Simulation summary

With PBEsol+SOC, we obtain for Hf3 Se2 (I4/mmm, no. 139) a ħΩ_p of 3.5 eV, a root-mean-square Fermi velocity of 0.55 ×10⁶ m/s, a N(EF) for both spins of 0.33 per eV per atom, a λep of 0.29, a transport e-ph coupling strength (λtr) of 0.34 and a phonon energy ħω where cumulative λtr(ω) reaches λtr/2 of 9.9 meV. Calculations on Ca1 Ge2 Ru2 (I4/mmm, no. 139) with r2SCAN yield a ħΩ_p of 3.0 eV, a root-mean-square Fermi velocity of 0.43 ×10⁶ m/s, a N(EF) for both spins of 0.33 per eV per atom, a λep of 0.20, a transport e-ph coupling strength (λtr) of 0.20 and a phonon energy ħω where cumulative λtr(ω) reaches λtr/2 of 16 meV. With r2SCAN, we obtain for Al1 Zn1 (R-3m, no. 166) a ħω_p,a of 10 eV and an ωp (E ∥ c) of 11 eV. Calculations on Al8 Si1 (I4/mmm, no. 139) with r2SCAN yield a ħΩ_p of 10.8 eV, a root-mean-square Fermi velocity of 1.38 ×10⁶ m/s, an ω_log of 24 meV, a root-mean-square phonon energy ħω_2 weighted by electron–phonon coupling of 28 meV, an Eliashberg function moment 2∫ω α²F(ω) dω of 410 meV² and a phonon energy ħω where cumulative λ(ω) reaches λ/2 of 24 meV. Calculations on Al2 Mg1 Rh4 Sc1 (P4/mmm, no. 123) with r2SCAN yield a ħΩ_p of 4.3 eV, a root-mean-square Fermi velocity of 0.69 ×10⁶ m/s, an ω_log of 21 meV, a root-mean-square phonon energy ħω_2 weighted by electron–phonon coupling of 26 meV, an Eliashberg function moment 2∫ω α²F(ω) dω of 55 meV² and a phonon energy ħω where cumulative λ(ω) reaches λ/2 of 20 meV. With r2SCAN, we obtain for Al3 Hf4 (P6/mmm, no. 191) a ħΩ_p of 3.5 eV, a root-mean-square Fermi velocity of 0.52 ×10⁶ m/s, an ω_log of 16 meV, a root-mean-square phonon energy ħω_2 weighted by electron–phonon coupling of 19 meV, an Eliashberg function moment 2∫ω α²F(ω) dω of 73 meV² and a phonon energy ħω where cumulative λ(ω) reaches λ/2 of 14 meV. With r2SCAN, we obtain for tungsten digermanide (Pnma, no. 62) a ħΩ_p of 1.6 eV, a root-mean-square Fermi velocity of 0.38 ×10⁶ m/s, a N(EF) for both spins of 0.11 per eV per atom, a λep of 0.08, a transport e-ph coupling strength (λtr) of 0.09 and a phonon energy ħω where cumulative λtr(ω) reaches λtr/2 of 23 meV. With r2SCAN, we obtain for Al5 Si1 (Cmmm, no. 65) a ħΩ_p of 11.1 eV, a root-mean-square Fermi velocity of 1.39 ×10⁶ m/s, a N(EF) for both spins of 0.38 per eV per atom, a λep of 0.63, a transport e-ph coupling strength (λtr) of 0.55 and a phonon energy ħω where cumulative λtr(ω) reaches λtr/2 of 22 meV.